First-principles data

Zr4NiZn (space group I422, tetragonal); r2SCAN; unit-cell volume (12 atoms) 229.4 Å³
Ba5Mo2N7 (space group P-1, triclinic); r2SCAN; unit-cell volume 570.9 Å³; number of formula units Z 2; volume per atom 20.39 Å³
Os4GeSi7 (space group Cc, monoclinic); r2SCAN; unit-cell volume 688.8 Å³; number of atoms in the cell 48; volume per atom 14.35 Å³
Sc2Ni4BCSi2 (space group Amm2, orthorhombic); AM05; unit-cell volume 227.3 Å³; number of formula units Z 2; volume per atom 11.37 Å³
MnAu8 (space group I4/mmm, tetragonal); r2SCAN; unit-cell volume 311.8 Å³; number of atoms in the cell 18
B2 LiPd; r2SCAN; unit-cell volume (2 atoms) 26.14 Å³
YNi2SiP (space group I4mm, tetragonal); r2SCAN; unit-cell volume 142.9 Å³; number of atoms in the cell 10
1T-hafnium disulphide; r²SCAN+D4; unit-cell volume (Z = 1) 68.34 Å³
ZrIn (space group P4/nmm); rVV10; unit-cell volume (4 atoms) 95.26 Å³; volume per atom 23.81 Å³
NaRh2GeAs (space group Pnma); PBEsol; unit-cell volume 348.4 Å³; number of formula units Z 4; volume per atom 17.42 Å³
BaSrTi2O6 (BST 50/50) (space group P4/mmm, tetragonal); PET-OMat-S (machine-learned potential) (remark: doubtful: the cells may differ in a second way, such as a distortion that only some of them made, so their differences needn't come from the stated change); unit-cell volume (10 atoms) 126.9 Å³
W4S7Se (space group Pm, monoclinic); PBE+D3(BJ); unit-cell volume (12 atoms) 212.7 Å³; volume per atom 17.73 Å³
KCsLi2S2 (space group P4mm, tetragonal); PET-MAD-S 1.6 (machine-learned potential); unit-cell volume (6 atoms) 146.7 Å³; volume per atom 24.44 Å³
Mg2MoWN4 (space group C2/m, monoclinic); r2SCAN; unit-cell volume 309.8 Å³; number of formula units Z 4
Ba4Pd3O9 (space group P1); r2SCAN; unit-cell volume (48 atoms) 749.3 Å³
Pd2AgSn (space group P-6m2, hexagonal); PBE; unit-cell volume (4 atoms) 81.23 Å³
Co2PtNiAs2 (space group P-62m, hexagonal); PBE; unit-cell volume 239.5 Å³; number of atoms in the cell 18; volume per atom 13.31 Å³
ScHfCr3As5 (space group R3m, rhombohedral); r2SCAN; unit-cell volume (hexagonal axes, 30 atoms) 543.6 Å³
TiNiAl4 (space group I212121, orthorhombic); SevenNet-0 (machine-learned potential); unit-cell volume 712.3 Å³; number of formula units Z 8
PdPtGe (space group Pm, monoclinic); PET-OMat-S (machine-learned potential); unit-cell volume 141.4 Å³; number of formula units Z 3
Hf3PbN (space group Pm-3m, cubic); r2SCAN; unit-cell volume 90.35 Å³; number of atoms in the cell 5; volume per atom 18.07 Å³
HfPdCoGa (space group F-43m, cubic); HSE06; unit-cell volume (Z = 4) 247.0 Å³
Ru2Sn3Pb (space group Fmm2, orthorhombic); SevenNet-l3i5 (machine-learned potential); unit-cell volume 500.7 Å³; number of formula units Z 4
MgHgS2 (space group I-42d, tetragonal); r2SCAN; unit-cell volume 387.7 Å³; number of formula units Z 4
La2ZrSn2 (space group Immm, orthorhombic); r2SCAN; unit-cell volume 305.8 Å³; number of formula units Z 2; volume per atom 30.58 Å³
YSbO2S (space group P3m1); HSE06; unit-cell volume 83.51 Å³; number of formula units Z 1
Ca3Ga3SbSi2O14 (space group P321, trigonal); r2SCAN; unit-cell volume (23 atoms) 283.6 Å³
Zn2SnO4 (dizinc stannate) (space group Cmmm, orthorhombic); MS2; unit-cell volume (14 atoms) 164.2 Å³
MoP2 (molybdenum diphosphide) (space group Pa-3, cubic); PBEsol; unit-cell volume (12 atoms) 206.9 Å³; volume per atom 17.24 Å³
CaTlInPbBr6 (space group R3, rhombohedral); SevenNet-0 (machine-learned potential); unit-cell volume (hexagonal axes) 1135 Å³; number of formula units Z 3
wurtzite gallium(III) nitride (space group P63mc, hexagonal); LDA; unit-cell volume 44.36 Å³; number of atoms in the cell 4
Mg2CdPbSeTe3 (space group Pm); PBEsol; unit-cell volume (8 atoms) 261.2 Å³; volume per atom 32.65 Å³